Computed values

crystal  symmetry  functional  result
Pd3Cu3B  Fd-3m  r2SCAN  interband ε2 at 0.5 eV 99; interband ε2 at 0.75 eV 75; interband ε2 at 1 eV 47; interband ε2 at 1.25 eV 28; interband ε2 at 1.5 eV 20; interband ε2 at 2 eV 21
Sr3Zn2Si3  Cmcm  r2SCAN  interband ε2 at 3 eV 10; interband ε2 at 5 eV 6.7
Zr2Ru6C  Fm-3m  r2SCAN  interband ε2 at 3 eV 33; interband ε2 at 5 eV 12
Zr2Ni2Sn  P42/mnm  r2SCAN  interband ε2 at 0.5 eV 46; interband ε2 at 0.75 eV 48; interband ε2 at 1 eV 40; interband ε2 at 1.25 eV 34; interband ε2 at 1.5 eV 28; interband ε2 at 2 eV 25
Hf2FeRu  P4/mmm  r2SCAN  interband ε2 at 0.5 eV 45; interband ε2 at 0.75 eV 29; interband ε2 at 1 eV 31; interband ε2 at 1.25 eV 26; interband ε2 at 1.5 eV 23; interband ε2 at 2 eV 20
SrZn2In  Pmma  r2SCAN  interband ε2 at 0.5 eV 30; interband ε2 at 0.75 eV 18; interband ε2 at 1 eV 23; interband ε2 at 1.25 eV 27; interband ε2 at 1.5 eV 25; interband ε2 at 2 eV 20
Ca4Mg3Ir2  C2/m  r2SCAN  interband ε2 at 3 eV 7.5; interband ε2 at 5 eV 3.6
LaIrSn  Pnma  r2SCAN  interband ε2 at 3 eV 14; interband ε2 at 5 eV 11
Ca4IrSn  C2/c  r2SCAN  interband ε2 at 0.5 eV 30; interband ε2 at 0.75 eV 25; interband ε2 at 1 eV 16; interband ε2 at 1.25 eV 17; interband ε2 at 1.5 eV 17; interband ε2 at 2 eV 13
Ba3Pd8Ag  R3m  r2SCAN  interband ε2 at 0.5 eV 48; interband ε2 at 0.75 eV 23; interband ε2 at 1 eV 21; interband ε2 at 1.25 eV 19; interband ε2 at 1.5 eV 17; interband ε2 at 2 eV 17
BaIn6Ga2  P4/mmm  r2SCAN  interband ε2 at 0.5 eV 157; interband ε2 at 0.75 eV 84; interband ε2 at 1 eV 52; interband ε2 at 1.25 eV 48; interband ε2 at 1.5 eV 46; interband ε2 at 2 eV 28
SrZrPd2Sb2  P-3m1  r2SCAN  interband ε2 at 3 eV 14; interband ε2 at 5 eV 9.6
La6Sb3As2P  C2/m  r2SCAN+rVV10  interband ε2 at 0.5 eV 8.1; interband ε2 at 0.75 eV 12; interband ε2 at 1 eV 11; interband ε2 at 1.25 eV 10; interband ε2 at 1.5 eV 11; interband ε2 at 2 eV 8.1
SrCo2B2  I4/mmm  r2SCAN  interband ε2 at 0.5 eV 28; interband ε2 at 0.75 eV 21; interband ε2 at 1 eV 18; interband ε2 at 1.25 eV 14; interband ε2 at 1.5 eV 11; interband ε2 at 2 eV 14
TiRh5P  P4/mmm  r2SCAN  interband ε2 at 0.5 eV 59; interband ε2 at 0.75 eV 49; interband ε2 at 1 eV 35; interband ε2 at 1.25 eV 33; interband ε2 at 1.5 eV 25; interband ε2 at 2 eV 25
La3Ni4Cu2  C2/m  r2SCAN  interband ε2 at 0.5 eV 70; interband ε2 at 0.75 eV 54; interband ε2 at 1 eV 35; interband ε2 at 1.25 eV 30; interband ε2 at 1.5 eV 26; interband ε2 at 2 eV 20
YRhIr  Imma  r2SCAN  interband ε2 at 3 eV 15; interband ε2 at 5 eV 7.0
La2Zn4GaGe3  P-4m2  r2SCAN  interband ε2 at 0.5 eV 41; interband ε2 at 0.75 eV 41; interband ε2 at 1 eV 34; interband ε2 at 1.25 eV 33; interband ε2 at 1.5 eV 29; interband ε2 at 2 eV 25
Ti2WPt  P4/mmm  r2SCAN  interband ε2 at 3 eV 13; interband ε2 at 5 eV 14
EuAuCd  Pnma  r2SCAN  interband ε2 at 0.5 eV 81; interband ε2 at 0.75 eV 54; interband ε2 at 1 eV 38; interband ε2 at 1.25 eV 29; interband ε2 at 1.5 eV 22; interband ε2 at 2 eV 14
CaLaSn  I4/mmm  r2SCAN  interband ε2 at 0.5 eV 18; interband ε2 at 0.75 eV 14; interband ε2 at 1 eV 12; interband ε2 at 1.25 eV 22; interband ε2 at 1.5 eV 21; interband ε2 at 2 eV 17
YZr5  Amm2  r2SCAN  interband ε2 at 0.5 eV 74; interband ε2 at 0.75 eV 60; interband ε2 at 1 eV 43; interband ε2 at 1.25 eV 36; interband ε2 at 1.5 eV 33; interband ε2 at 2 eV 28
TiRhPtZn  F-43m  r2SCAN  interband ε2 at 0.5 eV 26; interband ε2 at 0.75 eV 33; interband ε2 at 1 eV 35; interband ε2 at 1.25 eV 19; interband ε2 at 1.5 eV 13; interband ε2 at 2 eV 17
Mg2Rh4GaSi  P4/mmm  r2SCAN  interband ε2 at 3 eV 10; interband ε2 at 5 eV 4.9
La3Rh4P4  Immm  r2SCAN  interband ε2 at 0.5 eV 32; interband ε2 at 0.75 eV 26; interband ε2 at 1 eV 20; interband ε2 at 1.25 eV 16; interband ε2 at 1.5 eV 17; interband ε2 at 2 eV 20
MgGaAl14  Amm2  r2SCAN  interband ε2 at 3 eV 4.2; interband ε2 at 5 eV 1.0
MnCoGa2  P4/mmm  r2SCAN  interband ε2 at 0.5 eV 15; interband ε2 at 0.75 eV 20; interband ε2 at 1 eV 33; interband ε2 at 1.25 eV 36; interband ε2 at 1.5 eV 35; interband ε2 at 2 eV 24
Sc3Ni2Ag  P4/mmm  r2SCAN  interband ε2 at 3 eV 10; interband ε2 at 5 eV 8.0
LiLaGe  P-62m  r2SCAN  interband ε2 at 0.5 eV 9.7; interband ε2 at 0.75 eV 12; interband ε2 at 1 eV 8.2; interband ε2 at 1.25 eV 11; interband ε2 at 1.5 eV 14; interband ε2 at 2 eV 26
Sr2Pd3CuAs4  P-4m2  r2SCAN  interband ε2 at 0.5 eV 67; interband ε2 at 0.75 eV 45; interband ε2 at 1 eV 36; interband ε2 at 1.25 eV 25; interband ε2 at 1.5 eV 14; interband ε2 at 2 eV 6.9
PdAu2Te6  P-31m  r2SCAN+rVV10  interband ε2 at 0.5 eV 134; interband ε2 at 0.75 eV 63; interband ε2 at 1 eV 63; interband ε2 at 1.25 eV 50; interband ε2 at 1.5 eV 32; interband ε2 at 2 eV 13
Hf3SiC2  P63/mmc  r2SCAN  interband ε2 at 3 eV 13; interband ε2 at 5 eV 8.9